{"compound": "Na2Li2OSe", "space_group": "R3m", "method": "DFT-PBEsol", "volume of the unit cell (hexagonal axes) [Å³]": 297.6, "number of formula units Z": 3}
{"compound": "TlTaB2O6", "space_group": "#31", "method": "DFT-r2SCAN", "volume of the conventional unit cell [Å³]": 277.8, "number of formula units Z": 2, "volume per atom [Å³]": 13.89}
{"compound": "WPt3Cu2", "space_group": "P4/mmm", "method": "PET-OMAD-S (machine-learned potential)", "unit-cell volume [Å³]": 83.18, "number of atoms in the cell": 6, "volume per atom [Å³]": 13.86}
{"compound": "SrCa2MoN4", "space_group": "#61", "method": "DFT-r2SCAN", "unit cell volume (Z = 8) [Å³]": 1058}
{"compound": "CaSnSeTe", "space_group": "#25", "method": "OFR2", "unit cell volume (4 atoms) [Å³]": 117.0, "volume per atom [Å³]": 29.26}
{"compound": "ordered Mg0.2Cd0.8Se", "space_group": "#160", "method": "AM05", "volume of the unit cell (hexagonal axes, 30 atoms) [Å³]": 859.7}
{"compound": "Cu2PdGeO5", "space_group": "#194", "method": "DFT-r2SCAN", "volume of the unit cell (Z = 2) [Å³]": 197.5}
{"compound": "CaV3O8", "space_group": "#11", "method": "r2SCANh", "cell volume (Z = 2) [Å³]": 299.0}
{"compound": "CmHfTa3C5", "space_group": "#186", "method": "DFT-r2SCAN", "conventional cell volume (20 atoms) [Å³]": 244.6}
{"compound": "Sn5Si3", "space_group": "#215", "method": "DFT-r2SCAN", "unit cell volume [Å³]": 232.9, "number of formula units Z": 1, "volume per atom [Å³]": 29.11}
{"compound": "Li2BaTe2", "space_group": "I4/mmm", "method": "SCAN+rVV10", "unit cell volume [Å³]": 283.4, "number of formula units Z": 2}
{"compound": "Cu3GeO4", "space_group": "#31", "method": "MACE-MPA-0 (machine-learned potential)", "volume of the conventional unit cell (Z = 2) [Å³]": 191.9}
{"compound": "CoCr2O4 spinel", "method": "DFT-PBEsol", "cell volume V (Z = 8) [Å³]": 572.8, "volume per atom [Å³]": 10.23}
{"compound": "ordered In0.5Ga0.5As0.5Sb0.5", "space_group": "#160", "method": "DFT-PBEsol", "unit-cell volume (hexagonal axes) [Å³]": 342.7, "number of atoms in the cell": 12}
{"compound": "half-Heusler TaRuSb", "method": "r2SCAN+rVV10", "unit cell volume [Å³]": 231.1, "number of formula units Z": 4, "volume per atom [Å³]": 19.26}
{"compound": "KAcTe2", "space_group": "#166", "method": "r2SCAN+rVV10", "unit cell volume (hexagonal axes) [Å³]": 490.0, "number of atoms in the cell": 12}
{"compound": "Li4YbN2", "space_group": "#141", "method": "DFT-r2SCAN", "unit cell volume (Z = 4) [Å³]": 346.4, "volume per atom [Å³]": 12.37}
{"compound": "SrCrCoPdP3", "space_group": "#11", "method": "DFT-r2SCAN", "cell volume V [Å³]": 231.6, "number of formula units Z": 2}
{"compound": "ordered AgTe0.5SeS0.5", "space_group": "#36", "method": "HSEsol", "unit cell volume (24 atoms) [Å³]": 607.7, "volume per atom [Å³]": 25.32}
{"compound": "MnP-type VS", "method": "DFT-PBEsol", "conventional cell volume [Å³]": 103.9, "number of atoms in the cell": 8}
{"compound": "In5PdSn2", "space_group": "Pmm2", "method": "DFT-PBE", "unit cell volume (Z = 1) [Å³]": 200.5}
{"compound": "half-Heusler TiPtGe", "space_group": "#216", "method": "MACE-MPA-0+D3(BJ) (machine-learned potential)", "unit-cell volume [Å³]": 209.2, "number of atoms in the cell": 12}
{"compound": "ZrAg2In", "space_group": "#99", "method": "PET-OMAD-S (machine-learned potential)", "cell volume (Z = 1) [Å³]": 75.89}
{"compound": "RuAgPtNiAl4", "space_group": "#47", "method": "HSE12s", "unit-cell volume [Å³]": 109.1, "number of formula units Z": 1, "volume per atom [Å³]": 13.64}
{"compound": "Cs2KMoBrF5", "space_group": "#107", "method": "HSEsol", "volume of the conventional unit cell (Z = 2) [Å³]": 465.5, "volume per atom [Å³]": 23.28}
{"compound": "CaAuSi2", "space_group": "#194", "method": "SOGGA", "volume of the conventional unit cell [Å³]": 156.1, "number of atoms in the cell": 8}
{"compound": "Rb2Sn2Te3", "space_group": "C2/c", "method": "r2SCAN+rVV10", "unit cell volume [Å³]": 1100, "number of atoms in the cell": 28}
{"compound": "InGa2Al2N5", "space_group": "#44", "method": "DFT-PBEsol", "volume of the conventional unit cell [Å³]": 234.1, "number of formula units Z": 2}
{"compound": "BiCu3Ir4O12", "space_group": "#204", "method": "DFT-r2SCAN", "unit cell volume (Z = 2) [Å³]": 424.8, "volume per atom [Å³]": 10.62}
{"compound": "LuWN3", "space_group": "#11", "method": "DFT-PBEsol", "unit-cell volume [Å³]": 146.6, "number of formula units Z": 2}
{"compound": "SnPbSi", "space_group": "P-3m1", "method": "AM05", "cell volume [Å³]": 189.3, "number of atoms in the cell": 6}
{"compound": "ordered GaP0.2As0.4Sb0.4", "space_group": "#160", "method": "DFT-PBEsol", "cell volume (hexagonal axes) [Å³]": 733.1, "number of atoms in the cell": 30}